monoclinic As2Se3 (space group No. 12), nanosheet, 1L nanosheet; PBE+D3(BJ); cleaving energy 0.49 J/m^2
CuHFCl (space group R3m), sheet, 2 layers; SevenNet-l3i5+D3(BJ) (machine-learned potential); cleaving energy 0.58 J/m^2
tetragonal Ti2CTe2 (space group No. 139), nanosheet, 3-layer slab; r2SCAN+rVV10; cleaving energy 0.38 J/m^2
rhombohedral SnBiSbTe4 (space group No. 160), nanosheet, 1L nanosheet; rev-vdW-DF2; cleaving energy 0.35 J/m^2
Sb2STe2 (space group R3m), sheet, 1 layer; PBE+D3(BJ); cleaving energy 0.48 J/m^2
trigonal Ga2SeS (space group No. 156), nanosheet, 2-layer slab; PBE+D3(BJ); cleaving energy 0.32 J/m^2
trigonal ZrS2 (space group No. 164), nanosheet, 5-layer slab; LDA; cleaving energy 0.22 J/m^2
graphite (C) (space group No. 194), nanosheet, 2-layer slab; vdW-DF2; cleaving energy 0.44 J/m^2
monoclinic MoSe2 (space group No. 11), nanosheet, 1L nanosheet; LDA; cleaving energy 0.24 J/m^2
tetragonal AuI (space group No. 138), nanosheet, 1L nanosheet; PBE+D3(BJ); cleaving energy 0.32 J/m^2
monoclinic BiSbGa2Te6 (space group No. 6), nanosheet, 1L nanosheet; SevenNet-0+D3(BJ) (machine-learned potential); cleaving energy 0.34 J/m^2
monoclinic Hf2TiS6 (space group No. 12), nanosheet, 2-layer slab; PBE+D3(BJ); cleaving energy 0.45 J/m^2
WMo2S6 (space group Cm), sheet, 2 layers; PET-OMAD-S+D3(BJ) (machine-learned potential); cleaving energy 0.92 J/m^2
1T-PtSe2 (space group No. 164), nanosheet, 5-layer slab; PBE+D3(BJ); cleaving energy 0.73 J/m^2
3R-WS2 (space group No. 160), nanosheet, 4-layer slab; PBE+D3(BJ); cleaving energy 0.59 J/m^2
monoclinic HfZrS4 (space group No. 10), nanosheet, 3-layer slab; PBE+D3(BJ); cleaving energy 0.42 J/m^2